Calculations on Ti2CrRuN4 (space group P3m1) with r²SCAN yield a conventional cell volume (Z = 1) of 74.79 Å³ and a volume per atom of 9.348 Å³. With r²SCAN, we obtain for the vanadium iron nickel boride V₃Fe₈Ni₁₂B₆ (space group Fm-3m) a unit cell volume (Z = 4) of 1154 Å³ and a volume per atom of 9.950 Å³. With PET-OMat-S (machine-learned potential), we obtain for the hafnium iridium silicide HfIrSi₂ (space group Pmn2₁) a cell volume V (8 atoms) of 122.4 Å³. With r²SCAN+U, we obtain for MgNb7V7AsO32 (space group P1) a unit-cell volume (48 atoms) of 508.8 Å³. Calculations on the Ti-Ir-Au compound Ti₄IrAu₃ (space group P4/mmm) with PBEsol yield a unit-cell volume (Z = 1) of 129.0 Å³. With PBEsol+D3(BJ), we obtain for In₄GeSb₂Se (space group I-42m) a cell volume V (16 atoms) of 504.7 Å³ and a volume per atom of 31.54 Å³. With r²SCAN+D3(BJ)-ATM, we obtain for the magnesium yttrium oxide MgY₂O₄ (space group Imma) a unit cell volume of 388.5 Å³ and a number of formula units Z of 4. With HSE06, we obtain for the Ti-Co-Cu-Zn compound TiCoCuZn (space group F-43m) a cell volume (16 atoms) of 213.0 Å³ and a volume per atom of 13.32 Å³. Calculations on the indium selenide In₂Se (space group P-3m1) with LDA yield a cell volume V of 75.12 Å³, a number of formula units Z of 1 and a volume per atom of 25.04 Å³. With r²SCAN, we obtain for the lithium tantalum oxide Li₇TaO₆ (space group R3) a conventional cell volume (hexagonal axes, 42 atoms) of 384.1 Å³. With PBEsol, we obtain for the Al-Cu compound AlCu (space group P4/mmm) a unit-cell volume of 26.07 Å³ and a number of atoms in the cell of 2. Calculations on alpha-Co₂SiO₄ with HSEsol yield a volume of the unit cell of 286.4 Å³ and a number of formula units Z of 4.